First-principles data

With DFT-r2SCAN, we obtain for In3Ga2Sn3 in P-1, triclinic a unit-cell volume (8 atoms) of 205.4 Å³. Calculations on barium aluminum niobate in Pmm2, orthorhombic with DFT-PBE yield a unit-cell volume (10 atoms) of 131.3 Å³. Calculations on MnRe3Ga4Si4 in I4mm with PET-MAD-S 1.6 (machine-learned potential) yield a unit-cell volume (24 atoms) of 319.8 Å³. With r2SCAN+rVV10, we obtain for GaNbSbO5 in P-1, triclinic a unit-cell volume of 992.0 Å³, a number of atoms in the cell of 80 and a volume per atom of 12.40 Å³. With SevenNet-0 (machine-learned potential), we obtain for Sr2AuGaO4 in P4/mmm, tetragonal a unit-cell volume (8 atoms) of 120.7 Å³. With rev-vdW-DF2, we obtain for Ta6NbPdSe in P4/nmm, tetragonal a unit-cell volume of 321.7 Å³, a number of atoms in the cell of 18 and a volume per atom of 17.87 Å³. With DFT-PBEsol, we obtain for BiTiO3 in R3m, rhombohedral a unit-cell volume (hexagonal axes) of 185.2 Å³ and a number of atoms in the cell of 15. With PET-OMAD-S+D3(BJ) (machine-learned potential), we obtain for Cd2ZnSeSTe in Imm2, orthorhombic a unit-cell volume (12 atoms) of 310.2 Å³. With DFT-PBE, we obtain for Ge2Si in I4/mmm, tetragonal a unit-cell volume (6 atoms) of 112.1 Å³. Calculations on NbMnCo4 in F-43m, cubic with DFT-r2SCAN yield a unit-cell volume of 297.6 Å³ and a number of atoms in the cell of 24. With r2SCANh, we obtain for La3In5O12 in Ia-3d, cubic a unit-cell volume (160 atoms) of 2373 Å³ and a volume per atom of 14.83 Å³. Calculations on SrAlZn2Ga in Imm2, orthorhombic with WC yield a unit-cell volume of 199.4 Å³, a number of formula units Z of 2 and a volume per atom of 19.94 Å³. With r2SCAN+rVV10, we obtain for NaInAl2Br8 in P-3m1, trigonal a unit-cell volume (Z = 1) of 442.8 Å³. Calculations on Cd8Si8Sb15S in C2, monoclinic with DFT-r2SCAN yield a unit-cell volume of 1916 Å³, a number of atoms in the cell of 64 and a volume per atom of 29.93 Å³. With DFT-r2SCAN, we obtain for Ba3RuO6 in P21/c, monoclinic a unit-cell volume of 333.8 Å³ and a number of atoms in the cell of 20. Calculations on silica in C2221, orthorhombic with non-SCC DFTB (tight binding) yield a unit-cell volume (Z = 8) of 333.7 Å³. With DFT-PBE, we obtain for CuGaTi2O6 in R3, rhombohedral a unit-cell volume (hexagonal axes, 30 atoms) of 314.3 Å³. Calculations on hafnium silicon selenide in P4/nmm, tetragonal with DFT-PBEsol yield a unit-cell volume of 105.2 Å³, a number of formula units Z of 2 and a volume per atom of 17.54 Å³. Calculations on Zn2Sn3O8 in C2/m with DFT-HSE06 yield a unit-cell volume of 322.5 Å³ and a number of atoms in the cell of 26. With DFT-r2SCAN, we obtain for Rb2NaIrBr6 in P-3m1 a unit-cell volume (Z = 1) of 334.8 Å³. Calculations on cubic double perovskite barium zinc tungstate with DFT-PBEsol yield a unit-cell volume (Z = 4) of 529.5 Å³ and a volume per atom of 13.24 Å³. With DFT-HSE06, we obtain for Sc4AuIn3 in P4/mmm, tetragonal a unit-cell volume (8 atoms) of 172.0 Å³ and a volume per atom of 21.51 Å³. With MACE-MPA-0 (machine-learned potential), we obtain for ZrSi5C5Sn in Cm, monoclinic a unit-cell volume of 313.4 Å³, a number of formula units Z of 2 and a volume per atom of 13.06 Å³. With DFT-PBEsol, we obtain for Y13C62 in P-1 a unit-cell volume (75 atoms) of 848.2 Å³.